AgCu2 (P-3m1, No. 164) by DFT-PBEsol -> cell volume (3 atoms) 40.17 Å³
wurtzite cadmium telluride (P6_3mc, No. 186) by DFT-PBEsol -> cell volume 135.5 Å³, number of atoms in the cell 4
GeSiO4 (Pmmm) by DFT-PBE -> cell volume 106.7 Å³, number of formula units Z 2
Li4Mn3V3Sb2O16 (P1) by r2SCAN+U -> cell volume (28 atoms) 294.6 Å³, volume per atom 10.52 Å³
TaNbAl6 (C2/m, No. 12) by DFT-PBEsol -> cell volume 749.9 Å³, number of atoms in the cell 48
Ba2Ti11O24 (P1) by DFT-r2SCAN -> cell volume (37 atoms) 449.9 Å³
CdHgZn2Se2S2 (Pm, No. 6) by Stillinger-Weber (force field) -> cell volume (8 atoms) 190.1 Å³
tetragonal yttrium niobate by WC -> cell volume (Z = 4) 291.7 Å³
Hf3CoNiSi3 (Amm2, No. 38) by DFT-PBE -> cell volume (32 atoms) 488.2 Å³
Sc3Pt2Zn (P4/mmm, No. 123) by MS1 -> cell volume (Z = 1) 107.6 Å³, volume per atom 17.93 Å³
Y2ScRhAl3Ge2 (Amm2, No. 38) by DFT-r2SCAN -> cell volume 339.8 Å³, number of atoms in the cell 18
BaRhSnGe2 (I4mm) by MACE-MPA-0 (machine-learned potential) -> cell volume 236.6 Å³, number of formula units Z 2
KGeO2H (Cmcm, No. 63) by SevenNet-0 (machine-learned potential) -> cell volume (20 atoms) 491.3 Å³, volume per atom 24.57 Å³
SrCaHfNbO6 (I-4, No. 82) by MACE-MPA-0 (machine-learned potential) -> cell volume (20 atoms) 267.5 Å³
Sc4GeS3 (R-3m) by DFT-r2SCAN -> cell volume (hexagonal axes, Z = 3) 447.1 Å³
Pt3PdGeSi3 (Pm) by DFT-PBEsol -> cell volume (Z = 1) 121.1 Å³
Ba4Mg2CuAuSn4 (Imm2) by DFT-PBEsol -> cell volume 757.7 Å³, number of formula units Z 2
Ti8CN3 (C222) by DFT-r2SCAN -> cell volume 307.5 Å³, number of atoms in the cell 24
BaCa2PBi (P4mm, No. 99) by DFT-r2SCAN -> cell volume 193.9 Å³, number of atoms in the cell 5
Ge3C (P-3m1, No. 164) by PET-MAD-S 1.6 (machine-learned potential) -> cell volume 149.7 Å³, number of formula units Z 2, volume per atom 18.71 Å³
Ag4Cd2Sn2SOTe6 (Cm) by DFT-PBEsol -> cell volume (32 atoms) 920.6 Å³
Hg3Te2Br2 (I2_13, No. 199) by r2SCAN+rVV10 -> cell volume (Z = 4) 877.5 Å³, volume per atom 31.34 Å³
TaW2 (P-3m1, No. 164) by DFT-r2SCAN -> cell volume (Z = 1) 49.38 Å³
ScIn2YN4 (C2/m, No. 12) by MS0 -> cell volume 205.7 Å³, number of atoms in the cell 16